When MgZnO2 (Pmmn) (+1.5% biaxial strain in the (100) plane, other dimensions held) is calculated with r2SCAN, the E<sub>strained</sub> − E<sub>unstrained</sub> is 5.399 meV/atom and the average in-plane normal stress (+ tensile, − compressive) is 6.032 GPa.
When Sr<sub>2</sub>Sc<sub>2</sub>Sb<sub>2</sub>S (I4/mmm) is calculated with r2SCAN+rVV10 (remark: metallic, and in good metals electrons carry most of the heat), the bulk/shear modulus ratio is 1.95, the longitudinal elastic wave velocity (v<sub>l</sub>) is 4.48 km s⁻¹, the speed of sound (transverse waves) is 2.47 km s⁻¹, the mean sound velocity v<sub>m</sub> is 2.75 km s⁻¹, the Debye temperature T<sub>D</sub> is 269 K and the minimum lattice thermal conductivity is 0.56 W/m-K.
Experiment gives Tb2O3 (Ia-3) a refractive index of 1.964 (at 589 nm, only one index listed). Experiment gives Tb2O3 (cubic C-type, Ia-3) an electronic permittivity of 4.5. When hexagonal diterbium trioxide is calculated with r2SCAN shifted to the HSE06 gap, the long-wavelength refractive index is 2.00, the ε<sub>inf</sub> is 4.01, the refractive index at a wavelength of 589 nm is 2.04, the long-wavelength birefringence is 0.038, the birefringence value (Δn) at λ = 589 nm is 0.038 and the Abbe no. is 43.
When the yttrium zinc indium germanide Y<sub>3</sub>ZnIn<sub>3</sub>Ge<sub>2</sub> (P-62m) is calculated with r2SCAN, the 450 nm reflectance is 58 %, the 550 nm reflectance is 53 %, the 633 nm reflectance is 55 % and the 650 nm reflectance is 56 %.
We ran PET-OMat-S (machine-learned potential) on Ca<sub>9</sub>In<sub>4</sub> intermetallic (I4/m) and found that its ΔH<sub>f</sub> is -0.34 eV atom⁻¹.
We ran r2SCAN+rVV10 on K<sub>2</sub>AsH (Cmcm) and found that its phonon contribution to the Helmholtz free energy (T = 50 K) is 56 meV/atom, its phonon contribution to the Helmholtz free energy (T = 100 K) is 50 meV/atom, its phonon contribution to the Helmholtz free energy (T = 200 K) is 27 meV/atom, its phonon contribution to the Helmholtz free energy (T = 298 K) is -6 meV/atom, its phonon contribution to the Helmholtz free energy (T = 600 K) is -146 meV/atom and its phonon contribution to the Helmholtz free energy (T = 1000 K) is -388 meV/atom.
When Mg<sub>8</sub>NiPt<sub>2</sub> intermetallic (Immm) is calculated with r2SCAN, the absorptive part of the interband relative permittivity at 3 eV is 9.1 and the absorptive part of the interband relative permittivity at 5 eV is 3.1.
We ran PBEsol on Ca<sub>3</sub>Ni<sub>8</sub>Ga intermetallic (R3m) (under 5 GPa) and found that its volume per atom is 13.4 Å³ per atom.
We ran r2SCAN on LaZn<sub>3</sub> intermetallic (Pmmn) and found that its L* is 81, its redness (a*) is -1, its b* coordinate in CIELAB colour space is 0.00 and its C*<sub>ab</sub> is 1.
We ran r2SCAN on the strontium magnesium copper arsenide Sr<sub>3</sub>Mg<sub>2</sub>Cu<sub>2</sub>As<sub>4</sub> (P-3m1) (T = 600 K) and found that its lattice thermal conductivity (k<sub>L</sub>) is 2.0 W/m-K, its isotopically pure lattice thermal conductivity is 2.0 W/m-K, its phonon thermal conductivity κ<sub>ph</sub> in grains of size 100 nm is 1.6 W/m-K, its phonon thermal diffusivity is 1.1 mm²/s, its ρc_v is 1.74 MJ/(m³ K) and its heat-capacity-weighted mean anharmonic linewidth relative to frequency (%) is 3.2.
We ran HSE06 on Cs2U3WO12 (C2/m) and found that its size of the largest magnetic moment inside any uranium atomic sphere is 0.88 μ_B.
When WNi<sub>3</sub>Pd<sub>2</sub> intermetallic (Cmmm) is calculated with r2SCAN, the absorptive part of the interband relative permittivity at 0.5 eV is 69, the absorptive part of the interband relative permittivity at 0.75 eV is 61, the absorptive part of the interband relative permittivity at 1 eV is 59, the absorptive part of the interband relative permittivity at 1.25 eV is 63, the absorptive part of the interband relative permittivity at 1.5 eV is 48 and the absorptive part of the interband relative permittivity at 2 eV is 42.